Computed values

r2SCAN+rVV10 run on Pa3Ir3Sb4 (I-43d) finished: net magnetic moment = 0.00 μB per formula unit
GGA-PBEsol run on Ba7Ca(O2)8 (No. 8) finished: net magnetic moment = 0.00 μB per formula unit